First-principles data

| Crystal | Symmetry | Method | Isochoric heat capacity (50 K) [J/(mol K)] | Isochoric heat capacity (100 K) [J/(mol K)] | Isochoric heat capacity (200 K) [J/(mol K)] | Isochoric heat capacity (298 K) [J/(mol K)] | Isochoric heat capacity (600 K) [J/(mol K)] | Isochoric heat capacity (1000 K) [J/(mol K)] |
|---|---|---|---|---|---|---|---|---|
| F2FeO8P2V | P-1 | r2SCAN+U | 28 | 88 | 181 | 235 | 305 | 332 |
| B2CuO6Pb2 | P21/c | DFT (r2SCAN) | 53 | 101 | 157 | 190 | 240 | 260 |